With DFT-HSE06, we obtain for monoclinic Sr₂CmSbO₆ [P2₁/c] a calculated bandgap of 4.3 eV.